DFT results

crystal  symmetry  method  result
hexagonal-diamond germanium  P6₃/mmc, no. 194  HSE06 with spin–orbit coupling  undoped carriers of each sign (300 K) 7.8e+15 per cm³; undoped carriers of each sign (600 K) 4.7e+17 per cm³; undoped carriers of each sign (900 K) 3e+18 per cm³
stannite Cu₂CdSnTe₄  -  HSE06 with spin–orbit coupling  undoped carriers of each sign (300 K) 3.5e+14 per cm³; undoped carriers of each sign (600 K) 1.7e+17 per cm³; undoped carriers of each sign (900 K) 1.8e+18 per cm³
AgCuIn2Te4  I-4  HSE06 with spin–orbit coupling  undoped carriers of each sign (600 K) 6e+15 per cm³; undoped carriers of each sign (900 K) 1.4e+17 per cm³
verbeekite (palladium diselenide)  -  HSE06 with spin–orbit coupling  undoped carriers of each sign (600 K) 2.2e+17 per cm³; undoped carriers of each sign (900 K) 4.1e+18 per cm³
tetragonal Ca₂Mg₂As₂O  I4/mmm, no. 139  HSE06 with spin–orbit coupling  undoped carriers of each sign (900 K) 1.9e+15 per cm³
2H-AgInO2  P63/mmc  HSE06 with spin–orbit coupling  undoped carriers of each sign (900 K) 7.2e+15 per cm³
triclinic BaSiTe₃  P-1, no. 2  HSE06 with spin–orbit coupling  undoped carriers of each sign (900 K) 2.7e+16 per cm³
orthorhombic Ba₂VN₃  Cmce, no. 64  r²SCAN with spin–orbit coupling  undoped carriers of each sign (900 K) 3.9e+15 per cm³